First-principles data

At the DFT (r2SCAN) level, La₃IrGa₃Ge₂ in No. 189 shows an elastic shear modulus of 41.0 GPa, an E-modulus of 105 GPa, a lateral contraction ratio ν of 0.28, a calculated density of 7.92 g cm⁻³, an inverse volume compressibility of 77.0 GPa and a Ranganathan–Ostoja-Starzewski anisotropy index of 1.2.
At the r2SCAN shifted to the HSE06 gap level, orthorhombic perovskite LaTiO₂N in No. 74 shows a long-wavelength limit of the optical refractive index n∞ of 2.74, an ion-clamped dielectric constant of 7.52, a n(589 nm) of 3.20, a long-wavelength refractive-index anisotropy of 0.504, a 589 nm birefringence of 0.866 and a direct-transition absorption onset at α = 1 × 10⁴ cm⁻¹ of 2.16 eV.
At the r2SCAN+rVV10 level, Rb₂PbBr₆ in No. 225 shows an energy separation between the two highest valence bands of 0.00 eV.
At the DFT (r2SCAN) level, epsilon-Ag3Sn in Pmmn shows a r.m.s. velocity on the Fermi surface of 10.87 10⁵ m/s, an intraband plasma frequency for a-axis polarisation of 7.03 eV, a b-axis plasma energy ħω_p of 6.36 eV and a ħω_p,c of 6.07 eV.
According to DFT (r2SCAN), Mg₂Ir₅AlB₂ in No. 127 has a mean net atomic charge of Mg from Bader analysis of 1.66 e, a mean net atomic charge of Ir from Bader analysis of -1.16 e, a mean net atomic charge of Al from Bader analysis of 2.19 e and a mean net atomic charge of B from Bader analysis of 0.15 e.
At the r2SCAN with HSE06 band edges level, a N atom occupying an O lattice site in BiInO₃ in No. 33 (site 4a at 0.05 0.61 0.46) shows a ZPL (e⁻ capture at q = 0) of 3.04 eV, a lattice reorganization energy λ (e⁻ capture, initial q = 0) of 0.70 eV, a ⟨ħω⟩ (e⁻ capture, initial q = 0) of 50 meV, a lower-bound Huang-Rhys factor for capture of an electron by the defect with charge 0 of 14.2 and an Eem (radiative e⁻ capture, initial charge 0) of 2.33 eV.
At the r2SCAN+rVV10 level, a Sn(101)/trigonal La₂O₃(01-11) stack, lattice match 2 (remark: this method failed a lab check: work of separation) shows a work of interfacial separation of 0.708 J/m2.
According to DFT (r2SCAN), a (110)-oriented NaSrAs surface in No. 129 has a γ_surf of 0.57 J/m2.
At the MACE-MPA-0 (machine-learned potential) level, Ba2BiSbO6 in R-3 (remark: without LO-TO splitting) shows a highest Γ-point phonon frequency of 665 cm-1.
At the DFT (r2SCAN) level, ScZr2Co3 in P4/mmm shows a Zr–Co nearest-neighbor distance of 2.72 Å and a Sc–Co nearest-neighbor distance of 2.80 Å.
At the DFT (r2SCAN) level, Co₂PtCu₄Al₃ in No. 156 shows an a-axis length of 4.062 Å and a c lattice constant of 9.999 Å.
At the GLLB-SC level, Sn2BiScSe2S3 in Cm (+3.6% biaxial strain in the (001) plane) shows a CBM effective mass of 0.26 m0.